Computed values

Q: What does r²SCAN give for Bi<sub>12</sub>TiO<sub>20</sub> in I23, no. 197?
A: The largest shear thickness coupling k2 is 15.2 %, the largest clamped film e31f is 1.75 C/m² and the largest harvesting figure is 7.7 GPa.

Task: estimate the r²SCAN result for SrMg<sub>2</sub>WN<sub>4</sub> in Pmn2<sub>1</sub>, no. 31.
Answer: largest shear thickness coupling k2 9.2 %, largest clamped film e31f 0.90 C/m² and largest harvesting figure 8.8 GPa

Task: estimate the r²SCAN+U and HSE06 result for Ca<sub>2</sub>MnVO<sub>7</sub> in Cm, no. 8.
Answer: largest shear thickness coupling k2 4.7 %, largest clamped film e31f 0.43 C/m² and largest harvesting figure 2.0 GPa